Computed values

LaBi3O4S2 (space group Pm, no. 6) / r²SCAN / unit-cell volume 185.7 Å³ / number of formula units Z 1
TiSi3C4 (space group P-4m2, no. 115) / r²SCAN / unit-cell volume 88.17 Å³ / number of formula units Z 1 / volume per atom 11.02 Å³
Sc3As2Se (space group P63/mmc, no. 194) / PET-OMat-S (machine-learned potential) / unit-cell volume (Z = 2) 249.5 Å³
Sn4BiAs2 (space group P1, no. 1) / GGA-PBEsol / unit-cell volume (Z = 2) 418.4 Å³
YMgSn (space group P-62m, no. 189) / r²SCAN / unit-cell volume (9 atoms) 229.0 Å³
HfNi4Li (space group F-43m, no. 216) / r²SCAN / unit-cell volume (24 atoms) 298.8 Å³
ordered Ba0.75Sr0.25 (space group Pm-3m, no. 221) / LDA / unit-cell volume (4 atoms) 210.7 Å³ / volume per atom 52.68 Å³
HfV3N4 (space group P4/mmm, no. 123) / r²SCAN / unit-cell volume 76.47 Å³ / number of formula units Z 1
LaIr2In2 (space group I4/mmm, no. 139) / GGA-PBEsol / unit-cell volume 216.1 Å³ / number of formula units Z 2 / volume per atom 21.61 Å³
Ba2Mg4GeSi3 (space group P-4m2) / r²SCAN / unit-cell volume 243.7 Å³ / number of formula units Z 1
Ta2Ni3PdAu2 (space group C222, no. 21) / r²SCAN / unit-cell volume 229.1 Å³ / number of atoms in the cell 16 / volume per atom 14.32 Å³
Ir10NiAg (space group I4/mmm, no. 139) / HSE / unit-cell volume (24 atoms) 335.6 Å³
In2SnI4 (space group C2/m, no. 12) / GGA-PBEsol / unit-cell volume 598.0 Å³ / number of formula units Z 2
Hg2Co2SF6 (space group Fd-3m) / r2SCAN+U / unit-cell volume 1266 Å³ / number of atoms in the cell 88
CsK4H5 (space group C2/m) / GGA-PBEsol / unit-cell volume 475.4 Å³ / number of formula units Z 2
AgAuZnSiSe4 (space group I-4, no. 82) / WC / unit-cell volume 377.6 Å³ / number of atoms in the cell 16